Calculated properties

With r2SCAN+rVV10 shifted to the HSE06 gap, we obtain for Cl1 Si1 Te1 [No. 12] an a-axis refractive index at 589 nm of 2.10, a refractive index n for 589 nm light polarised normal to (001) of 2.44 and a refractive index at 589 nm for light polarized along b of 2.78.